Th2IrAs2 (P63/mmc)
functional: r²SCAN
mean Bader charge (Th): 1.89 e
mean Bader charge (Ir): -1.27 e
mean Bader charge (As): -1.26 e

Ni5Zn4Ga (P4/mmm, no. 123)
functional: r²SCAN
mean Bader charge (Ni): -0.25 e
mean Bader charge (Zn): 0.23 e
mean Bader charge (Ga): 0.34 e